Calculated properties

r²SCAN predicts that Au2GeMoO6 (P3) (remark: the magnetic order is undecided) has a magnetic moment per formula unit of 0.01 μB.

r²SCAN+U gives Cu₃Ta₄O₁₂ (Im3̄) (remark: the magnetic order is undecided) a magnetic moment per formula unit of 1.00 μB.

r²SCAN+rVV10 gives MnBiO₄ (Cmmm) (remark: other calculations of this phase find no net moment) a magnetic moment per formula unit of 3.49 μB.

r²SCAN predicts that ZrRuMnAl (F4̄3m) (remark: another spin order may be lower) has a magnetic moment per formula unit of 3.47 μB.

GGA-PBE gives BiScF₆ (Imma) a magnetic moment per formula unit of 0.00 μB.

r²SCAN gives Re2B3 (P63/mmc) a magnetic moment per formula unit of 0.00 μB.

r²SCAN+D4 predicts that CdP₂O₆N₂H₆ (P2₁) has a magnetic moment per formula unit of 0.00 μB.

PBEsol+SOC predicts that Co₅Ir (P4/mmm) (remark: another spin order may be lower) has a magnetic moment per formula unit of 8.10 μB.

r²SCAN predicts that MnAu8Zn5 (I-4) has a magnetic moment per formula unit of 0.00 μB.

r²SCAN+rVV10 gives Hg₄PoTe₃ (Cm) a magnetic moment per formula unit of 0.00 μB.

r²SCAN+U predicts that Ruddlesden-Popper Sr3Fe2O6 (I4/mmm) has a magnetic moment per formula unit of 0.00 μB.

r²SCAN+rVV10 gives PtC (P1) (remark: the magnetic order is undecided) a magnetic moment per formula unit of 0.1 μB.